LHO pyrochlore
functional: r2SCAN meta-GGA
remark: without LO-TO splitting
top optical phonon: 758 cm-1
measured: highest zone-centre phonon 755 cm⁻¹ (pyrochlore, powder, highest Raman-active mode, F2g, Raman spectroscopy)

In$_4$Al$_2$NSbAs$_4$ in No. 6, uniaxial [100] strain of +1.5%, laterally clamped
functional: DFT (PBEsol)
remark: without LO-TO splitting
top optical phonon: 479 cm-1